Computed values

r2SCAN predicts that EuMgZn (P-62m) has a volume of the conventional unit cell of 227.4 Å³, a number of atoms in the cell of 9 and a volume per atom of 25.27 Å³.
r2SCAN+rVV10 predicts that chalcopyrite MgGeAs<sub>2</sub> has a volume of the conventional unit cell of 390.7 Å³ and a number of formula units Z of 4.
r2SCAN predicts that tetragonal GaCuPt<sub>2</sub> (I4/mmm, No. 139) has a volume of the conventional unit cell (Z = 2) of 111.4 Å³.
r2SCAN predicts that tetragonal Fe<sub>4</sub>BaRbP<sub>4</sub> (P4/mmm, No. 123) has a volume of the conventional unit cell of 199.6 Å³ and a number of formula units Z of 1.
rev-vdW-DF2 predicts that ScCu2AlO4 (P-3m1) has a volume of the conventional unit cell of 91.84 Å³, a number of formula units Z of 1 and a volume per atom of 11.48 Å³.
r2SCAN+U gives trigonal V<sub>2</sub>UO<sub>6</sub> (P-31m, No. 162) a volume of the conventional unit cell of 102.9 Å³ and a number of atoms in the cell of 9.
r2SCAN+rVV10 gives tetragonal Ir<sub>2</sub>CsSb<sub>2</sub> (I4/mmm, No. 139) a volume of the conventional unit cell of 274.2 Å³ and a number of atoms in the cell of 10.
r2SCAN gives hexagonal Sm<sub>2</sub>O<sub>3</sub> (P-3m1, No. 164) a volume of the conventional unit cell of 73.40 Å³ and a number of atoms in the cell of 5.